r2SCAN run on Ti2Hf7Ge2N8 (space group P-6m2) finished: conventional cell volume = 234.8 Å³, number of atoms in the cell = 19, volume per atom = 12.36 Å³
PBEsol run on Mg3SSe2 (space group Immm) finished: conventional cell volume = 230.8 Å³, number of atoms in the cell = 12
SevenNet-l3i5 (machine-learned potential) run on Hf3CdMg2N6 (space group P31m) finished: conventional cell volume (12 atoms) = 156.2 Å³
WC run on CrMo3Hf2 (space group R-3m) finished: conventional cell volume (hexagonal axes, 18 atoms) = 303.7 Å³